KIn7Nb8F48 in R-3, No. 148 by r²SCAN → density 3.41 g/cm³, energy above competing phases 23 meV/atom, cohesive energy 4.77 eV/atom
Mg5Zn4O9 in P-3m1, No. 164 by r²SCAN → density 5.13 g/cm³, energy above competing phases 45 meV/atom, cohesive energy 4.56 eV/atom
InGeTe in R-3m, No. 166 by r²SCAN+rVV10 → density 5.60 g/cm³, energy above competing phases 40 meV/atom, cohesive energy 3.32 eV/atom, states at Fermi level 0.02 per eV per atom
CaBi2O5 in Cmcm by r²SCAN → density 6.56 g/cm³
ilmenite-type sodium niobate in R-3, No. 148 by r²SCAN → density 4.25 g/cm³, cohesive energy 5.95 eV/atom [lab value: NaNbO3 (orthorhombic, Pbcm): density = 4.55 g/cm³]
amorphous Zr66Mg24Hf10 oxide by r²SCAN+rVV10 (remark: a learned potential made the glass) → density 5.528 g/cm³, Young's modulus 132.712 GPa, mean coordination of the cations 6.115, mean bond length 2.108 Å, formation energy -3.537 eV/atom
BaSn2 in P-3m1, No. 164 by HSE06+D3 → density 6.18 g/cm³, energy above competing phases -26 meV/atom
Ga3AlN4 in Cm, No. 8 by r²SCAN → density 5.43 g/cm³, energy above competing phases 4 meV/atom, cohesive energy 4.78 eV/atom
Mg3Pd4P in P4/nmm, No. 129 by r²SCAN → density 6.97 g/cm³, energy above competing phases 135 meV/atom, cohesive energy 3.68 eV/atom, states at Fermi level 0.44 per eV per atom
non-crystalline Fe65B28C7 by r²SCAN (remark: a learned potential made the glass) → density 7.012 g/cm³, mean coordination 11.455, mean bond length 2.377 Å, formation energy 0.048 eV/atom
CaAlO2 in P2_1/c, No. 14 by r²SCAN → density 3.10 g/cm³, energy above competing phases 153 meV/atom, cohesive energy 5.71 eV/atom, states at Fermi level 0.05 per eV per atom
KNa3Mg2Si2S8 in P222, No. 16 by r²SCAN+rVV10 → density 2.36 g/cm³, cohesive energy 3.94 eV/atom